{"compound": "Ba2Zr7O16 (barium zirconium oxide)", "space_group": "R-3", "method": "r²SCAN", "thermal pressure coefficient along the a axis at room temperature [MPa/K]": 4.0, "b-axis thermal pressure coefficient at room temperature [MPa/K]": 4.0, "compressive thermal stress along c per unit temperature rise in a fixed cell at room temperature [MPa/K]": 4.2}
{"compound": "ZnSe2O5", "space_group": "Pbcn", "method": "r²SCAN", "thermal pressure coefficient along the a axis at room temperature [MPa/K]": 1.9, "b-axis thermal pressure coefficient at room temperature [MPa/K]": 2.1, "compressive thermal stress along c per unit temperature rise in a fixed cell at room temperature [MPa/K]": 2.2}